Computed values

According to HSE, murdochite-type Ni₆MnO₈ in Fm3̄m, no. 225 has a phonon mean free path at which the normalized cumulative κL reaches 0.5 (BTE with HSE06, T = 300 K) of 93.5 nm and a 4-phonon to total scattering rate ratio τ_4ph⁻¹/τ_tot⁻¹ for heat-carrying modes at room temperature (HSE06) of 5 %.